Simulation summary

Compound  Symmetry  Method  Result
CeB5  P4/mmm  PBE  volume of the unit cell 133.0 Å³; number of atoms in the cell 12
Sn2Ni  #62  PBEsol  volume of the unit cell (Z = 4) 235.1 Å³; volume per atom 19.59 Å³
Nb2TiSi2  #127  PET-MAD-S 1.6 (machine-learned potential)  volume of the unit cell (Z = 2) 156.0 Å³
CuCsBr2  #129  PBEsol+D3(BJ)  volume of the unit cell (Z = 2) 227.9 Å³
Au2Hf  #139  PBE  volume of the unit cell 112.6 Å³; number of atoms in the cell 6; volume per atom 18.76 Å³
SrBaO4  #47  r2SCAN  volume of the unit cell (6 atoms) 101.4 Å³
Ir2B  #194  r²SCAN+SOC  volume of the unit cell 71.01 Å³; number of atoms in the cell 6; volume per atom 11.84 Å³
SnVTiTaS8  #10  r²SCAN+D3(BJ)  volume of the unit cell 242.7 Å³; number of formula units Z 1
wurtzite AlN  #186  LDA  volume of the unit cell 40.59 Å³; number of formula units Z 2
BaPr2Mn3O9  C2/m  PBE+U  volume of the unit cell 738.6 Å³; number of atoms in the cell 60
Zn3Ni13  #229  r2SCAN  volume of the unit cell 348.5 Å³; number of formula units Z 2; volume per atom 10.89 Å³
cubic PbBaO3  #221  PBE  volume of the unit cell (Z = 1) 84.98 Å³; volume per atom 17.00 Å³